Computed values

Formula, Space group, Theory, Result
CaZn2Ga2, #139, r2SCAN meta-GGA, cell volume V 188.0 Å³; number of formula units Z 2
Na2InIrS4, #13, r2SCAN meta-GGA, cell volume V (Z = 2) 310.9 Å³; volume per atom 19.43 Å³
CdAl4P4Se, #160, r2SCAN meta-GGA, cell volume V (hexagonal axes) 655.0 Å³; number of formula units Z 3
SrCuGe, #187, r2SCAN meta-GGA, cell volume V (Z = 1) 69.99 Å³
KNaZnTe2, C2/c, r2SCAN+rVV10, cell volume V 667.0 Å³; number of formula units Z 4
Au3In, #221, r2SCAN meta-GGA, cell volume V (Z = 1) 73.60 Å³
Y2CoIn8, #123, r2SCAN+rVV10, cell volume V (11 atoms) 248.4 Å³
TlSn2F5, #143, r2SCAN meta-GGA, cell volume V 473.3 Å³; number of atoms in the cell 24
GdWGe, P4/nmm, r2SCAN meta-GGA, cell volume V 121.2 Å³; number of atoms in the cell 6
Ba2Mg4BiAs3, #8, DFT-LDA, cell volume V (20 atoms) 546.2 Å³
MAX-phase Hf2SnN, -, SevenNet-0 (machine-learned potential), cell volume V 135.0 Å³; number of formula units Z 2
TaRh2, Cmmm, DFT (PBEsol), cell volume V (12 atoms) 176.2 Å³; volume per atom 14.68 Å³